Simulation summary

Formula & Symmetry & System & Method & Remark & Result \\
\hline
CoPd4Al5 & P4/mmm & - & MACE-MPA-0 (machine-learned potential) & - & formation energy from the elements -0.8 eV per atom \\
BiAs2S4 & P1, triclinic & free holes & HSE06 + SOC & - & maximum S²σ/τ at 300 K 6.9 ×10¹⁰ W/(m K² s); maximum S²σ/τ at 600 K 14 ×10¹⁰ W/(m K² s); maximum S²σ/τ at 900 K 16 ×10¹⁰ W/(m K² s) \\
Ti2CrAg & P4/mmm, tetragonal & - & r2SCAN + SOC & - & net spin magnetization 0.17 T \\
PtIn2 (110)/calcium sulfate (100) interface & - & - & r2SCAN+rVV10 & - & shortest interfacial contact distance 2.74 Å; dipole potential step across the interface 0.09 eV \\
MnPuCl6 & C2/m, monoclinic & - & r2SCAN+U+rVV10 & - & EFG tensor eigenvalue Vzz for Mn 2.54 ×10²¹ V/m²; η of the EFG at Mn 0.29; absolute value of the nuclear quadrupole coupling constant of manganese 20.3 MHz; position of the highest-frequency peak in the manganese NQR spectrum 5.99 MHz \\
Na3AlAs2 & Ibam, orthorhombic & conduction electrons & r2SCAN + SOC & - & maximum S²σ/τ at 300 K 5.4 ×10¹⁰ W/(m K² s); maximum S²σ/τ at 600 K 19 ×10¹⁰ W/(m K² s); maximum S²σ/τ at 900 K 38 ×10¹⁰ W/(m K² s) \\
RbH2PO3S & Cm, monoclinic & - & HSE & - & formation energy from the elements -1.6 eV per atom \\
Ni2HfSnO6 & R3, rhombohedral & - & r2SCAN+U & - & EFG tensor eigenvalue Vzz for Hf 7.18 ×10²¹ V/m²; η of the EFG at Hf 0.00; absolute value of the nuclear quadrupole coupling constant of hafnium 585 MHz; position of the highest-frequency peak in the hafnium NQR spectrum 125 MHz; EFG tensor eigenvalue Vzz for Sn 2.66 ×10²¹ V/m²; η of the EFG at Sn 0.00 \\
K3NaFe2O8 & P-3m1 & - & r2SCAN+U+rVV10 & - & density ρ 3.01 g/cm^3; decomposition energy (negative if stable) 97 meV atom⁻¹ \\
ZrNi4Al8 & I4/mmm & - & r²SCAN & - & DOS at the Fermi level 0.46 per eV per atom \\
ordered In0.25Al0.75P0.5As0.5 & R3m, rhombohedral & at 4 GPa & r²SCAN & without LO-TO splitting & highest optical phonon frequency at Γ 478 1/cm \\
Nb4Ga2CN & P-3m1, trigonal & - & r²SCAN & - & position of the reflectivity dip 500 nm; R at the reflectance dip 49 % \\
LaCo2Al9 & I41/amd, tetragonal & - & r²SCAN & - & n(Al 3p) per atom summed over filled states 2.2; occupied Al 3p band center relative to the Fermi level -4.17 eV \\
Y3AlC & Pm-3m, cubic & - & r²SCAN & - & total magnetic moment per atom 0.0 μB per atom \\
LiBe2GaS4 & I-4 & - & HSE & - & cell volume per atom 17 Å³/atom \\
Ag2CdSiTeS3 & Cm, monoclinic & - & r²SCAN & - & EFG tensor eigenvalue Vzz for Ag 4.91 ×10²¹ V/m²; η of the EFG at Ag 0.89; EFG tensor eigenvalue Vzz for Cd 8.27 ×10²¹ V/m²; η of the EFG at Cd 0.37; EFG tensor eigenvalue Vzz for Si 0.66 ×10²¹ V/m²; η of the EFG at Si 0.14 \\